First-principles data

| compound | symmetry | method | result |
|---|---|---|---|
| CaBi2Se4 | No. 166 | rev-vdW-DF2 | cell volume (hexagonal axes, Z = 3) 594.7 Å³ |
| NaTl2SbTe4 | No. 121 | r²SCAN+rVV10 | unit cell volume (Z = 2) 536.3 Å³ |
| MgCu4P2 | R-3m | DFT (r2SCAN) | unit cell volume (hexagonal axes) 286.9 Å³; number of formula units Z 3 |
| TaNbPdS6 | Cm | r²SCAN+rVV10 | unit cell volume 350.5 Å³; number of formula units Z 2 |
| Mg4AuCu3 | P4/mmm | PET-MAD-S 1.6 (machine-learned potential) | conventional cell volume (Z = 1) 126.3 Å³; volume per atom 15.78 Å³ |
| SrS6 | C2/c | DFT (PBEsol) | unit cell volume 691.0 Å³; number of formula units Z 4 |
| Sn2GeSi | No. 156 | DFT-LDA | cell volume V 211.9 Å³; number of formula units Z 2 |
| AgAlCl5 | No. 82 | r²SCAN+rVV10 | volume of the conventional unit cell (14 atoms) 328.4 Å³ |